Calculated properties

formula & symmetry & functional & result \\
\hline
BeCu$_{2}$S$_{4}$Si & I$\bar{4}$2m, no. 121 & DFT (r2SCAN) & volume of the conventional unit cell (Z = 2) 265.6 Å³; volume per atom 16.60 Å³ \\
Cl$_{6}$Fr$_{2}$Pa & P$\bar{3}$m1, no. 164 & r²SCAN+rVV10 & volume of the conventional unit cell 298.6 Å³; number of atoms in the cell 9 \\
A15 IrTi$_{3}$ & Pm$\bar{3}$n, no. 223 & DFT-PBEsol & volume of the conventional unit cell 121.6 Å³; number of formula units Z 2 \\
O$_{8}$Sr$_{11}$ & R$\bar{3}$m, no. 166 & r²SCAN+rVV10 & volume of the conventional unit cell (hexagonal axes) 1222 Å³; number of formula units Z 3 \\